Calculated properties

Calculations on Ti₃Ta₂C₅ (space group C2/m) with r2SCAN yield a ρ of 8.90 g/cm³, a cohesive energy of 7.73 eV atom⁻¹ and a density of states at the Fermi energy of 0.257 per eV per atom.

With HSE06, we obtain for monoclinic PrNbO₄ a ρ of 6.04 g/cm³ and an energy above the lowest-energy combination of other phases of -93 meV per atom.

With r2SCAN, we obtain for Cu5ScO4 (space group P-3m1) a ρ of 5.50 g/cm³, an energy above the lowest-energy combination of other phases of 76 meV per atom and a cohesive energy of 4.76 eV atom⁻¹.

With a learned potential, we obtain for a-(SiO₂)₀.₈₈(MgO)₀.₀₆(SrO)₀.₀₆ a mass density of 2.369 g/cm³, an atom density of 66.803 atoms/nm³ and a mean cation co-ordination number of 4.178.

With r2SCAN, we obtain for SrZnB2O5 (space group C2) a ρ of 3.98 g/cm³, an energy above the lowest-energy combination of other phases of 18 meV per atom and a cohesive energy of 5.90 eV atom⁻¹.

Calculations on Ag₃O (space group R-3) with r2SCAN yield a ρ of 9.23 g/cm³, a cohesive energy of 2.95 eV atom⁻¹ and a density of states at the Fermi energy of 0.15 per eV per atom.

Calculations on GaSnBi₂ (space group I-42d) with r2SCAN+rVV10 yield a ρ of 6.85 g/cm³, an energy above the lowest-energy combination of other phases of 172 meV per atom, a cohesive energy of 2.73 eV atom⁻¹ and a density of states at the Fermi energy of 0.53 per eV per atom.

With r2SCAN, we obtain for LaCu₈Al₄ (space group I4/mmm) a ρ of 6.71 g/cm³, an energy above the lowest-energy combination of other phases of 88 meV per atom, a cohesive energy of 4.06 eV atom⁻¹ and a density of states at the Fermi energy of 0.49 per eV per atom.

With r2SCAN, we obtain for amorphous Ni64Zr19Ti17 (remark: a learned potential made the glass; some cells are partly ordered) a mass density of 7.67 g/cm³.

Calculations on a-(In₂O₃)₀.₅₀₄(SnO₂)₀.₄₉₆ with r2SCAN+rVV10 (remark: a learned potential made the glass) yield a mass density of 6.78 g/cm³.

With r2SCAN, we obtain for Nb₂Co₂Al (space group Immm) a ρ of 7.709 g/cm³, a mean NN distance of 2.410 angstrom, a unit-cell parameter a of 3.906 angstrom, a b-axis lattice constant of 4.990 angstrom, a c of 7.308 angstrom and a Nb-site bond length averaged over the 11 nearest neighbours of 2.781 angstrom.

Calculations on a-(Ga₂O₃)₀.₅₂(In₂O₃)₀.₄₈ with r2SCAN+rVV10 (remark: a learned potential made the glass) yield a mass density of 6.065 g/cm³, an elastic modulus (E) of 108 GPa, a mean number of nearest neighbours around a cation of 5.10, an avg. bond length of 2.033 angstrom and a formation energy of -1.90 eV atom⁻¹.

Calculations on CuN₃ (space group I4₁/amd) with r2SCAN+rVV10 yield a ρ of 3.85 g/cm³. Experimentally, CuN3 (I41/a) has a density of 3.26 g/cm³.

Calculations on InGa2P3 (space group P3m1) with r2SCAN+rVV10 yield a ρ of 4.40 g/cm³, an energy above the lowest-energy combination of other phases of 36 meV per atom and a cohesive energy of 3.65 eV atom⁻¹.

Calculations on TiRuGe (space group Pnma) with r2SCAN yield a ρ of 8.10 g/cm³, a cohesive energy of 5.59 eV atom⁻¹ and a density of states at the Fermi energy of 0.216 per eV per atom.

Calculations on SrSi₉ (space group R-3m) with r2SCAN yield a ρ of 2.67 g/cm³, a cohesive energy of 4.49 eV atom⁻¹ and a density of states at the Fermi energy of 0.048 per eV per atom.

With r2SCAN, we obtain for GeSiH2 (space group P213) a ρ of 2.70 g/cm³, an energy above the lowest-energy combination of other phases of 98 meV per atom and a cohesive energy of 3.21 eV atom⁻¹.

With r2SCAN+rVV10, we obtain for WMo2S2Se2Te2 (space group P3m1) (P3m1 order with 8% unlike pairs) a ρ of 7.194 g/cm³, a mean NN distance of 2.545 angstrom, a unit-cell parameter a of 3.325 angstrom and a c of 41.13 angstrom.

Calculations on Zr₂GeSiSe₂ (space group P-4m2) with PBEsol yield a ρ of 6.68 g/cm³ and a density of states at the Fermi energy of 0.14 per eV per atom.

With r2SCAN+rVV10, we obtain for Mg₂O(CN₂) (space group P-4m2) a ρ of 2.25 g/cm³ and a cohesive energy of 5.34 eV atom⁻¹.

With r2SCAN+rVV10, we obtain for amorphous Si88Zr12 oxynitride with 80% N (remark: a learned potential made the glass) a mass density of 3.309 g/cm³, an elastic modulus (E) of 205.599 GPa, a mean number of nearest neighbours around a cation of 4.238, an avg. bond length of 1.799 angstrom and a formation energy of -1.470 eV atom⁻¹.

With r2SCAN, we obtain for EuMo6S8 (space group R-3) a ρ of 5.78 g/cm³.

Calculations on Ag₄Se (space group P-3m1) with r2SCAN+rVV10 yield a ρ of 9.35 g/cm³, an energy above the lowest-energy combination of other phases of 173 meV per atom, a cohesive energy of 2.98 eV atom⁻¹ and a density of states at the Fermi energy of 0.28 per eV per atom.

Calculations on Pd6AuAg (space group P4/mmm) with r2SCAN yield a ρ of 12.65 g/cm³, a mean NN distance of 2.794 angstrom, a unit-cell parameter a of 3.955 angstrom, a c of 7.916 angstrom and an Ag-site bond length averaged over the 12 nearest neighbours of 2.794 angstrom.